SevenNet-0 (machine-learned potential) run on Sb2O5 [C2/c, monoclinic] finished: formation energy = -1.30 eV/atom [lab value: formation enthalpy = -971.9 kJ/mol (298 K)]
r2SCAN+rVV10 run on hexagonal GaS(0001) on cubic Si(110) finished: work of separation = 0.197 J/m², shortest distance across = 3.39 Å, interface dipole = -0.219 eV
Boltzmann equation in the hybrid HSE06 run on La2Sn2O7 [Fd-3m], temperature: 300 finished: mean lattice thermal conductivity at 300 K by the Boltzmann equation in HSE06 = 6.47 W/(m K), lattice thermal conductivity in its worst direction at 300 K by the Boltzmann equation in HSE06 = 6.47 W/(m K), ratio of the best direction's lattice thermal conductivity to the worst's at 300 K by the Boltzmann equation in HSE06 = 1.00, mean width of the phonons, as a share of their frequency, at 300 K by the Boltzmann equation in HSE06 = 2.34 %, share of the lattice thermal conductivity that is tunnelling between modes at 300 K by the Boltzmann equation in HSE06 = 6.97 %
r2SCAN with spin–orbit coupling run on ordered Cd0.5Zn0.5Se [I-42d, tetragonal] finished: undoped Seebeck coefficient with scattering by density of states (900 K) = -715 μV/K
rev-vdW-DF2 run on PtTiSi [P-62m, hexagonal] finished: formation energy = -0.95 eV/atom
r2SCAN run on PbBi6O12 [P-1], (1-22) surface (remark: perhaps lowered by a distortion) finished: surface energy = 0.39 J/m2
r2SCAN run on Y4Rh9Ge5 [R-3m], (0001) surface, ending in half a plane of Ge over Y finished: surface energy = 1.71 J/m2
r2SCAN run on pyrite-type CdS2 finished: magnetic moment = 0.00 μB/atom